r2SCAN meta-GGA gives TlAs2O6 in P-31m a mean Tl on-site force constant of 104 N/m, a mean As on-site force constant of 569 N/m and a mean O on-site force constant of 271 N/m.
HSE06 hybrid DFT predicts that CdTlFI2 in P21/m (remark: doubtful) has a direction-averaged hole mass mh (harmonic mean) of 0.630 m_e.
r2SCAN meta-GGA gives Ag4LaCaSi4 in P4/mmm an average Bader charge of Ca of 1.43 e, an average Bader charge of La of 1.53 e, an average Bader charge of Ag of -0.35 e and an average Bader charge of Si of -0.39 e.
r2SCAN meta-GGA gives YbZn2P2O8 in P-1 a density of electronic states at εF of 0.31 per eV per atom.
r2SCAN meta-GGA gives KAgS2O8 in P-1 an energy above hull (E_hull) of 23 meV per atom, an atomization energy per atom of 4.01 eV/atom and a ρ of 3.31 g/cm3.
r2SCAN meta-GGA predicts that ordered Hf0.5Ti1.5SnC in P3m1 has an EF-referenced center of mass of the occupied Sn 5p partial DOS of -3.54 eV, a C 2p electron count per atom (filled states) of 3.4 and an EF-referenced center of mass of the occupied C 2p partial DOS of -3.78 eV.
r2SCAN meta-GGA gives ZnCd5S2Te4 in Cm (-1.5% isotropic strain within the (001) plane) a direction-averaged hole mass mh (harmonic mean) of 0.249 m_e, an E_strain of 3.930 meV per atom and an avg. in-plane stress (+ = tension) of -1.264 GPa.
r2SCAN meta-GGA gives Ag3SeO3F3 in R3 an elastic stiffness C11 of 112 GPa, an elastic stiffness C12 of 94.2 GPa, an elastic stiffness C13 of 59.4 GPa, an elastic stiffness C33 of 53.9 GPa, an elastic stiffness C44 of 13.3 GPa and an elastic stiffness C14 of 0.8 GPa.
r2SCAN meta-GGA gives ordered SrPd2Sn0.5Ge1.5 in P-4m2 a reflectance (λ = 450 nm) of 47 %, a reflectance (λ = 550 nm) of 67 %, a reflectance (λ = 633 nm) of 70 % and a reflectance (λ = 650 nm) of 71 %.
r²SCAN+rVV10 predicts that the Sc4SbTe3(101) surface in I4/mmm (terminated by a half-occupied layer of ScTe over ScTe and ScSb) has a mean in-plane tensile surface stress of 1.2 N/m.
r²SCAN+rVV10 gives Pt2Sr3Sb3 in Cmcm an ε2^inter(0.5 eV) of 20, an ε2^inter(0.75 eV) of 16, an ε2^inter(1 eV) of 13, an ε2^inter(1.25 eV) of 12, an ε2^inter(1.5 eV) of 11 and an ε2^inter(2 eV) of 13.
the study of a defect (r²SCAN, against HSE06's band edges) predicts that a Pd-for-Bi substitution (Pd_Bi) in V2Bi4O11 in P21/c has a defect formation enthalpy at mid-gap EF under the growth conditions most favourable to the defect of 1.66 eV.
r²SCAN+rVV10 shifted to the HSE06 gap gives B2S2O9 in C2 a long-wavelength index of refraction of 1.62, an electronic dielectric constant of 2.64, a refractive index at 589 nm of 1.63, a long-wavelength refractive-index anisotropy of 0.036, a Δn at 589 nm of 0.038 and a V-number of 93.
r²SCAN+U predicts that VNbO4 in P21/c has an electron effective mass m* of 8.60 m_e.
r²SCAN+rVV10 predicts that In2Sn2S3 in C2/c has an indium electric field gradient (Vzz) of -10.4 ×10²¹ V/m², an In quadrupolar asymmetry parameter ηQ of 0.54, an In quadrupolar coupling magnitude of 194 MHz, a maximum indium nuclear quadrupole resonance (NQR) frequency of 31.5 MHz, a tin electric field gradient (Vzz) of 13.3 ×10²¹ V/m² and a Sn quadrupolar asymmetry parameter ηQ of 0.90.
r²SCAN+rVV10 gives CrSbSe4 in C2/m a theoretical energy gap of 0.00 eV.
PBEsol, with independent particles predicts that BiLaBa in I4/mmm (gap: HSE06, wavelength: 365, period: 100, width: 30, height: 150) has a film refractive index at 365 nm of 2.35 and an imaginary refractive index k of the film at 365 nm of 2.32.
HSE06 hybrid DFT predicts that the trigonal Bi2Mg3(0001) surface (terminated by a half-occupied layer of Mg over Bi, from the bulk band edges) has a surface electron affinity (EA) of 3.55 eV.
r2SCAN meta-GGA predicts that AlPt2Ca2 in Immm has a formation energy from the elements of -1.07 eV/atom.
DFT (PBEsol) predicts that MnK3Cl5 in I4/mcm (spin polarisation off) has a cell volume per atom of 26.5 A^3/atom.
HSE06 + SOC gives ZnBa2AsN in P21/m a σ/τ (undoped, best-conducting axis, 900 K) of 0.012 ×10¹⁸ per Ω m s, an undoped conductivity-to-relaxation-time ratio in the second most conductive principal direction at 900 K of 0.0031 ×10¹⁸ per Ω m s and a smallest principal value of intrinsic σ/τ at 900 K of 0.0013 ×10¹⁸ per Ω m s.
r2SCAN meta-GGA gives Ag migration by the interstitial mechanism in TiO2 in P42/mnm (rutile, charge +2, unpaired electrons: 1) (remark: The test that the top is a first-order saddle didn't settle) a migration barrier height along [0 0 1] of 0.44 eV and an upper-bound migration barrier for 3D percolation of 0.78 eV.
HSE06 hybrid DFT gives C6H13Cl2NO5 in P21 a theoretical energy gap of 6.20 eV.
r2SCAN meta-GGA predicts that In6MgBa in P4/mmm has a volume-normalised absorption cross-section of a small spherical particle in water over 400–700 nm of 13 μm²/μm³ and a volume-normalised absorption cross-section of a small spherical particle in water over 700–1350 nm of 4.0 μm²/μm³.